Calculated properties

## Ag2Cr2GeS6 (space group C2/m)
r2SCAN results
max. phonon frequency: 409 cm^-1
maximum ωLO(Γ): 409 cm^-1
centroid of the phonon DOS: 224 cm^-1
Debye temperature θD from the average phonon frequency: 429 K
max. phononic bandgap width: 0 cm^-1
zero-point vibrational energy (ZPVE): 41.6 meV per atom

## silver magnesium fluoride (Ag2Mg3F8) (space group C2/m)
r2SCAN results
max. phonon frequency: 575 cm^-1
maximum ωLO(Γ): 575 cm^-1
centroid of the phonon DOS: 271 cm^-1
Debye temperature θD from the average phonon frequency: 520 K
max. phononic bandgap width: 0 cm^-1
zero-point vibrational energy (ZPVE): 50.4 meV per atom

## Sr6TeSe5 (space group C2/m)
r²SCAN+rVV10 results
max. phonon frequency: 201 cm^-1
maximum ωLO(Γ): 201 cm^-1
centroid of the phonon DOS: 116 cm^-1
Debye temperature θD from the average phonon frequency: 222 K
max. phononic bandgap width: 0 cm^-1
zero-point vibrational energy (ZPVE): 21.5 meV per atom

## strontium copper oxychloride (space group I4/mmm)
r2SCAN results
max. phonon frequency: 556 cm^-1
maximum ωLO(Γ): 553 cm^-1
centroid of the phonon DOS: 214 cm^-1
Debye temperature θD from the average phonon frequency: 411 K
max. phononic bandgap width: 0 cm^-1
zero-point vibrational energy (ZPVE): 39.9 meV per atom